First-principles data

compound & symmetry & functional & remark & formation energy per atom [eV/atom] \\
\hline
CaYPd$_{5}$AsP & P4mm & r2SCAN-L & doubtful: it includes the strain energy of another functional's geometry & -0.77 \\